Computed values

Task: estimate the DFT-PBE result for LaCo9Zn2 (R-3m).
Answer: volume of the conventional unit cell (hexagonal axes) 482.8 Å³, number of atoms in the cell 36 and volume per atom 13.41 Å³

Task: estimate the SG4 result for CdLa (Cmcm).
Answer: volume of the conventional unit cell 225.9 Å³ and number of atoms in the cell 8

Task: estimate the DFT (r2SCAN) result for AlBaF₆Li (P312).
Answer: volume of the conventional unit cell 124.8 Å³, number of atoms in the cell 9 and volume per atom 13.87 Å³

Q: What does hybrid DFT (HSE06) give for CuInNiPd (I4̄m2)?
A: The volume of the conventional unit cell is 114.3 Å³ and the number of formula units Z is 2.

Task: estimate the r²SCAN+U result for CMn₂O₆S (Pmc2₁).
Answer: volume of the conventional unit cell (Z = 2) 225.2 Å³

Task: estimate the DFT (LDA) result for PbSiGe2 (P-4m2).
Answer: volume of the conventional unit cell 97.96 Å³ and number of atoms in the cell 4

Q: What does DFT (LDA) give for HgS₄Zn₃ (P4̄m2)?
A: The volume of the conventional unit cell is 159.0 Å³ and the number of atoms in the cell is 8.

Task: estimate the PET-OMAD-S (machine-learned potential) result for Li₂SbTe₄Y (P2/m).
Answer: volume of the conventional unit cell (8 atoms) 219.6 Å³

Q: What does DFT (r2SCAN) give for AuCaSn (Pnma)?
A: The volume of the conventional unit cell (12 atoms) is 286.7 Å³.

Task: estimate the BEEF-vdW result for S₇Sn₃TeZr (P3m1) (remark: doubtful: it relaxed to a cell whose proportions differ from the given one's by over 8%).
Answer: volume of the conventional unit cell (12 atoms) 316.2 Å³

Q: What does SevenNet-0 (machine-learned potential) give for CuGa₂LiSSe₃ (P1)?
A: The volume of the conventional unit cell is 178.1 Å³ and the number of formula units Z is 1.

Q: What does DFT (r2SCAN) give for O₆PbTi₂ (C2/m)?
A: The volume of the conventional unit cell is 217.1 Å³ and the number of atoms in the cell is 18.

Q: What does DFT-PBE give for IrMn₂Rh (I4/mmm)?
A: The volume of the conventional unit cell is 106.7 Å³, the number of atoms in the cell is 8 and the volume per atom is 13.34 Å³.

Task: estimate the DFT (r2SCAN) result for BaGa₂In (Pnma).
Answer: volume of the conventional unit cell (Z = 4) 432.5 Å³ and volume per atom 27.03 Å³

Q: What does SOGGA give for Ba2Mg2Al (C2/m)?
A: The volume of the conventional unit cell (10 atoms) is 335.4 Å³.

Task: estimate the rVV10 result for Ag₆AlIn (P4/mmm).
Answer: volume of the conventional unit cell 147.5 Å³, number of atoms in the cell 8 and volume per atom 18.44 Å³

Q: What does HSE12s give for C₆MoNbSi₄ (Pmm2)?
A: The volume of the conventional unit cell (12 atoms) is 134.6 Å³ and the volume per atom is 11.21 Å³.

Q: What does DFT-PBEsol give for BC₂Ca₃Ga₃La₆ (C2/m)?
A: The volume of the conventional unit cell (Z = 2) is 780.4 Å³.

Q: What does DFT (r2SCAN) give for CaMgAg5 (I-4m2)?
A: The volume of the conventional unit cell (14 atoms) is 277.0 Å³ and the volume per atom is 19.79 Å³.

Task: estimate the DFT (LDA) result for HgS₂Zn (P3m1).
Answer: volume of the conventional unit cell 345.4 Å³ and number of atoms in the cell 16

Task: estimate the DFT-PBEsol result for BaCaSn₂Zn₂ (C2/m).
Answer: volume of the conventional unit cell 315.3 Å³ and number of formula units Z 2

Q: What does DFT (LDA) give for Na2InYIBr5 (P1)?
A: The volume of the conventional unit cell (Z = 1) is 315.9 Å³.

Q: What does DFT-PBEsol give for AlCd₂Ga₃In₂ (C2/m)?
A: The volume of the conventional unit cell is 328.0 Å³ and the number of atoms in the cell is 16.

Q: What does GFN1-xTB (tight binding) give for S₄WZr (P6̄m2) (remark: doubtful: it relaxed to a cell whose proportions differ from the given one's by over 8%)?
A: The volume of the conventional unit cell (Z = 1) is 114.2 Å³.

Q: What does vdW-DF2 give for zinc-blende SeZn?
A: The volume of the conventional unit cell is 204.8 Å³ and the number of atoms in the cell is 8.

Q: What does DFT-PBE give for V3Cr3Ga2 (Pmm2)?
A: The volume of the conventional unit cell is 103.6 Å³, the number of formula units Z is 1 and the volume per atom is 12.95 Å³.

Task: estimate the r²SCANh result for KNbO₃ (R3̄).
Answer: volume of the conventional unit cell (hexagonal axes, Z = 6) 453.0 Å³ and volume per atom 15.10 Å³

Task: estimate the DFT (r2SCAN) result for CaO₅Ru (P6₃/mmc).
Answer: volume of the conventional unit cell (14 atoms) 206.9 Å³

Q: What does DFT-PBE give for HfSi₄Ti₃ (Pm)?
A: The volume of the conventional unit cell (8 atoms) is 124.2 Å³.

Task: estimate the DFT (r2SCAN) result for Hf8C3N2 (C2/m).
Answer: volume of the conventional unit cell (26 atoms) 384.8 Å³

Task: estimate the r²SCAN50 result for CsYZnSe3 (Cmcm).
Answer: volume of the conventional unit cell 727.3 Å³ and number of atoms in the cell 24

Task: estimate the r²SCAN+rVV10 result for AcCl₃ (P6₃/m).
Answer: volume of the conventional unit cell (Z = 2) 228.7 Å³